Simulation summary

With r2SCAN, we obtain for ZrMgO3 (R3c, No. 161) a mean atomic volume of 11.5 Å3/atom.